Formula, Space group, Theory, Result
KSmHP3O10, #2, DFT (r2SCAN), C45 5.9 GPa; C46 5.7 GPa; C56 5.6 GPa
TiSbS3, #62, r2SCAN+rVV10, C44 25.3 GPa; C55 23.6 GPa; C66 42.6 GPa
C10H18O4Sn2, P-1, r2SCAN+rVV10, C44 17.6 GPa; C55 10.6 GPa; C66 9.4 GPa; C14 6.2 GPa; C15 3.5 GPa; C16 6.4 GPa
SrCaPtAg, #38, DFT (r2SCAN), C11 75.1 GPa; C12 36.7 GPa; C13 43.8 GPa; C22 63.8 GPa; C23 28.2 GPa; C33 80.1 GPa
Pd2SbTe2, #194, r2SCAN+rVV10, C11 121 GPa; C12 77.2 GPa; C13 42.2 GPa; C33 86.5 GPa; C44 34.9 GPa
SnNbSe2, #194, DFT (r2SCAN), C11 127 GPa; C12 39.8 GPa; C13 22.2 GPa; C33 171 GPa; C44 10.5 GPa
Hf2CoCu, #11, DFT (r2SCAN), C11 225 GPa; C12 120 GPa; C13 117 GPa; C22 217 GPa; C23 136 GPa; C33 177 GPa
Na2BeB2O5, #15, DFT (r2SCAN), C11 148 GPa; C12 74.2 GPa; C13 41.7 GPa; C22 204 GPa; C23 34.3 GPa; C33 73.7 GPa